Simulation summary

## Nb₂NSe₂ (P6₃mc)
r²SCAN+rVV10 results
cell volume per atom: 16.9 Å³ per atom

## Ga2B4As3Sb3 (P3m1)
GGA-PBEsol results
bulk modulus: 93 GPa

## La₂VN₃ (lanthanum vanadium nitride) (Immm)
r²SCAN results
minimum vanadium–nitrogen bond distance d_min: 1.96 Å
minimum lanthanum–nitrogen bond distance d_min: 2.61 Å

## Sb₂(PO₄)₃ (R3̄)
r²SCAN results
bulk modulus divided by modulus of rigidity: 1.39
longitudinal sound velocity: 5.37 km/s
shear sound velocity: 3.26 km/s
mean sound velocity v_m: 3.60 km/s
Debye temperature: 450 K
κ_min: 1.2 W m⁻¹ K⁻¹

## Cs₃NaTh₂S₆ (cesium sodium thorium sulfide) (C2/m)
r²SCAN+rVV10 results
Cs 5p electron count per atom (filled states): 6.0
Cs 5p-band center vs. VBM (occupied states): -7.54 eV
Th 6d electron count per atom (filled states): 2.2
Th 5f electron count per atom (filled states): 0.6
Th 5f-band center vs. VBM (occupied states): -0.52 eV
S 3p electron count per atom (filled states): 4.9

## MgV₈O₂₀ (magnesium vanadium oxide) (Pm)
r²SCAN+U+rVV10 results
bulk modulus divided by modulus of rigidity: 1.60
longitudinal sound velocity: 5.49 km/s
shear sound velocity: 3.20 km/s
mean sound velocity v_m: 3.55 km/s
Debye temperature: 459 K
κ_min: 1.2 W m⁻¹ K⁻¹

## W₃TcSi₈ (tungsten technetium silicide) (P4/mmm)
r²SCAN results
theoretical density: 9.10 g/cm^3
ΔE vs. competing phases: 29 meV per atom
cohesive energy (E_coh): 5.96 eV atom⁻¹
density of states at the Fermi level: 0.15 per eV per atom

## intermetallic Ba₂SrAu₆ (P3̄1m), Oᵢ⁰ center, 27-atom supercell, referenced to the pure elements
r²SCAN+D4 results
formation enthalpy: -2.26 eV

## FeGe2 (P42/mnm)
HSE results
calculated E_g (direct): 1.331 eV
orientationally averaged effective hole mass (harmonic average): 0.202 m_0

## V₂Ru₅As (vanadium ruthenium arsenide) (Pbam)
r²SCAN results
⟨V_Bader⟩(V): 9.0 Å³
⟨V_Bader⟩(Ru): 15.2 Å³
⟨V_Bader⟩(As): 13.4 Å³

## Rb8HfS4 (F-43m)
r²SCAN+rVV10 results
remark: only rough, in a semimetal
ω_p,mid/ω_p,max (principal values): 1

## InB₄P₃Sb₂ (R3m)
vdW-DF2 results
remark: doubtful: so small a gap may close between the k-points
calculated bandgap energy: 0.08 eV

## TaAlB (tantalum aluminum boride) (Cmcm), (100) face, t_film = 8.2 Å
HISS results
calculated bandgap energy: 0.00 eV

## Sr2SnN (Cmcm)
r²SCAN+rVV10 results
reflectivity at 450 nm: 36 %
reflectivity at 550 nm: 42 %
reflectivity at 633 nm: 46 %
reflectivity at 650 nm: 47 %

## corundum-type Mg4Ta2O9 (P-3c1), electrons
r²SCAN + SOC results
S (600 K, doping 1e+18 cm⁻³): -646 uV/K
S (600 K, doping 1e+19 cm⁻³): -448 uV/K
S (600 K, doping 1e+20 cm⁻³): -256 uV/K

## Ca₄SbSe₂Cl (I4/mmm)
HSE results
elastic tensor component C33: 76.01 GPa
elastic tensor component C44: 22.76 GPa
Poisson's ratio ν_H in the Hill approximation: 0.227
v_L (polycrystal): 4.713 km/s
isotropic aggregate V_S: 2.802 km/s
Θ_D (elastic): 304.7 K

## intermetallic ScTi₂ (Pmmn)
r²SCAN results
V_zz at the Sc nucleus: 2.64 ×10²¹ V/m²
asymmetry parameter η of the Sc EFG tensor: 0.72
absolute value of eQV_zz/h at the scandium nucleus: 14.0 MHz
frequency of the uppermost Sc NQR line: 2.84 MHz

## K₂CaCdSb₂ (potassium calcium cadmium antimonide) (P4̄m2)
r²SCAN+rVV10 results
E_above_hull: 0.0 meV per atom
cohesive energy (E_coh): 2.61 eV atom⁻¹
theoretical density: 3.86 g/cm^3
energy of formation including the spin-orbit interaction: -0.784 eV atom⁻¹

## intermetallic La₃Hf (I4/mmm)
r²SCAN results
hyperbolic bandwidth: 0.00 eV
mean imaginary part of the interband dielectric function from 800 to 2500 nm: 67

## intermetallic TiPdZnAl (F4̄3m)
r²SCAN results
⟨V_Bader⟩(Ti): 10.4 Å³
⟨V_Bader⟩(Pd): 23.0 Å³
⟨V_Bader⟩(Zn): 16.6 Å³
⟨V_Bader⟩(Al): 9.4 Å³

## Pnma SrH₂(001)/C2/c LaNbO₄(110) heterojunction
r²SCAN+rVV10 with HSE06 band edges results
barrier height for holes going from the film to the substrate: 1.58 eV
barrier height for electrons going from the substrate to the film: 0.53 eV

## RbTbSe2 (R-3m)
r²SCAN results
remark: 4f levels left out
calculated bandgap energy: 2.29 eV

## scheelite-type CaSeO₄
r²SCAN results
rms vibrational amplitude of calcium along a single axis at T = 298 K: 0.088 Å
rms vibrational amplitude of selenium along a single axis at T = 298 K: 0.070 Å
rms vibrational amplitude of oxygen along a single axis at T = 298 K: 0.093 Å

## Bi3InMo2O12 (C2/c), In on Mo's site, in the growth that favours it most
r²SCAN with HSE06 band edges results
ΔE_f(q = 0) with the Fermi energy at the VBM: 4.24 eV
ΔE_f(q = -2) with the Fermi energy at the VBM: 6.67 eV
ΔE_f(q = -3) with the Fermi energy at the VBM: 7.93 eV